MnFeB2 (Amm2) was studied in PBEsol, where its current-weighted carrier mean free path ℓ (300 K) equals 7.3 nm and its current polarization (j_maj − j_min)/(j_maj + j_min) equals 24 %.